When Ba₂CaCrO₆ (space group Fm3̄m) is calculated with r2SCAN, the position of the highest-frequency peak in the oxygen NQR spectrum is 0.468 MHz.
When Ba2NiPtO6 (space group Fm-3m) is calculated with r2SCAN+U, the position of the highest-frequency peak in the oxygen NQR spectrum is 2.44 MHz.
When YMgAu₂Ga₂ (space group P3̄m1) is calculated with r2SCAN, the position of the highest-frequency peak in the gallium NQR spectrum is 21.5 MHz.
When Sr₂RhTaO₆ (space group Fm3̄m) is calculated with r2SCAN, the position of the highest-frequency peak in the oxygen NQR spectrum is 1.31 MHz.
When Ba2LuTaO6 (space group Fm-3m) is calculated with r2SCAN, the position of the highest-frequency peak in the oxygen NQR spectrum is 0.050 MHz.
When MgPd₂PtB (space group P4/mmm) is calculated with r2SCAN, the position of the highest-frequency peak in the palladium NQR spectrum is 11.0 MHz, the electric field gradient Vzz at B is -0.56 ×10²¹ V/m², the asymmetry parameter of the electric field gradient at B is 0.00, the unsigned quadrupole coupling constant (QCC) of B is 0.554 MHz and the position of the highest-frequency peak in the boron NQR spectrum is 0.277 MHz.
We ran r2SCAN on Li2Ca7TlN2 (space group Cmmm) and found that its position of the highest-frequency peak in the nitrogen NQR spectrum is 0.268 MHz.
We ran r2SCAN+U on Ba₂NiPaO₆ (space group Fm3̄m) and found that its position of the highest-frequency peak in the oxygen NQR spectrum is 0.924 MHz.
We ran r2SCAN on double perovskite barium magnesium tungstate and found that its position of the highest-frequency peak in the oxygen NQR spectrum is 0.283 MHz.